Simulation summary

Q: What does PBEsol give for LiBiF6 (lithium hexafluorobismuthate) (P312)?
A: The mean electron effective mass is 1.00 m_e.

Task: estimate the HSE06 result for ZnNiCoZr (F-43m) (remark: doubtful: it includes the strain energy of another functional's geometry).
Answer: formation energy -0.17 eV/atom

Q: What does LDA give for the (10-10) facet of Nb2C (diniobium carbide) (P-3m1) (10.8 Å thick film) (remark: doubtful: it includes the strain energy of another functional's geometry)?
A: The surface energy is 3.40 J/m2.

Q: What does PBEsol+SOC give for GaY3C (Pm-3m)?
A: The calculated band gap is 0.00 eV.

Task: estimate the r²SCAN result for Lu3O (P6_3/mcm) (-0.8% (10-10) biaxial strain).
Answer: lattice constant c 5.508 Å, density 10.56 g/cm³, mean distance to the nearest neighbour 2.352 Å, shortest distance from Lu to its first shell of neighbours 2.339 Å, longest distance from Lu to its first shell of neighbours 2.364 Å and strain normal to the (10-10) plane 0.590 %

Task: estimate the r²SCAN result for LaNiPdAl (R3m).
Answer: calculated band gap 0.00 eV

Q: What does r2SCAN+rVV10 give for C10H21ClN2O (P2_1)?
A: The volume is 8.2 Å³/atom.

Task: estimate the PBEsol+DMFT result for the (10-10) surface of Fe3Co2Pt (P-3m1) (10.5 Å film).
Answer: largest lasting moment of a d shell in the paramagnet 2.707 μB and largest instantaneous moment of a d shell 2.874 μB